DFT results

| formula | method | remark | calculated band gap of the dielectric [eV] |
|---|---|---|---|
| a-Hf0.9B0.1O1.95–GaN interface | dielectric-dependent PBE0 | a learned potential made the glass | 6.273 |